Computed values

compound & symmetry & system & functional & remark & result \\
\hline
orthorhombic SbO$_{5}$As & P2$_{1}$2$_{1}$2$_{1}$, orthorhombic & Cl$_{O}$ defect, under growth conditions most conducive to the defect, on the 4a site at (0.05, 0.5, 0.97) & r2SCAN with HSE06 band edges & - & formation energy with Fermi level at valence band top (charge +1) -0.72 eV; formation energy with Fermi level at valence band top (charge 0) 2.38 eV; formation energy with Fermi level at valence band top (charge -1) 4.94 eV \\
breyite (CaSiO$_{3}$) & P$\bar{1}$, triclinic & Va$_{Si}$ defect, 2i, frac. coords. 0.27 0.77 0.98, growth conditions minimizing the defect's E$_{form}$ & r2SCAN with HSE06 band edges & further charges may be stable & formation energy with Fermi level at valence band top (charge +2) 1.76 eV; formation energy with Fermi level at valence band top (charge +1) 2.81 eV; formation energy with Fermi level at valence band top (charge 0) 4.22 eV; formation energy with Fermi level at valence band top (charge -1) 6.73 eV; formation energy with Fermi level at valence band top (charge -2) 10.39 eV; formation energy with Fermi level at valence band top (charge -3) 14.52 eV \\
rhombohedral NiMgLa$_{2}$O$_{6}$ & R$\bar{3}$, rhombohedral & Va$_{Mg}$ defect, under the most favorable growth conditions for the defect & r2SCAN with HSE06 band edges & - & formation energy with Fermi level at valence band top (charge +2) 2.27 eV; formation energy with Fermi level at valence band top (charge -2) 4.77 eV \\
RbTi2Br9 & P2/c & O on Br's site, site 2f at 0.5 0.46 0.25, in equilibrium with the phases into which the crystal would decompose & r2SCAN+rVV10 with HSE06 band edges & - & formation energy with Fermi level at valence band top (charge +1) 1.41 eV; formation energy with Fermi level at valence band top (charge 0) 1.80 eV; formation energy with Fermi level at valence band top (charge -1) 2.96 eV \\
orthorhombic BiB$_{3}$O$_{6}$ & - & F$_{O}$ defect, under growth conditions most conducive to the defect, on the 4a site at (0.21, 0.31, 0.54) & r2SCAN with HSE06 band edges & further charges may be stable & formation energy with Fermi level at valence band top (charge +1) -2.53 eV; formation energy with Fermi level at valence band top (charge 0) 1.66 eV \\
tetragonal CdAg$_{2}$SiSe$_{4}$ & I$\bar{4}$2m, tetragonal & Va$_{Cd}$ defect, under the most favorable growth conditions for the defect & r2SCAN+rVV10 with HSE06 band edges & further charges may be stable & formation energy with Fermi level at valence band top (charge +2) 1.77 eV; formation energy with Fermi level at valence band top (charge 0) 1.45 eV; formation energy with Fermi level at valence band top (charge -2) 2.04 eV \\
tetragonal Au$_{2}$SrS$_{2}$ & I4$_{1}$/amd, tetragonal & Li$_{Sr}$ defect, under the most favorable growth conditions for the defect & r2SCAN+rVV10 with HSE06 band edges & - & formation energy with Fermi level at valence band top (charge 0) 1.48 eV; formation energy with Fermi level at valence band top (charge -1) 1.53 eV \\
tetragonal Sc$_{2}$TeO$_{6}$ & P4$_{2}$/mnm, tetragonal & C$_{O}$ defect, 4f position, fractional coordinates 0.29, 0.29, 0, optimal growth conditions for forming this defect & r2SCAN with HSE06 band edges & further charges may be stable & formation energy with Fermi level at valence band top (charge -2) 12.91 eV \\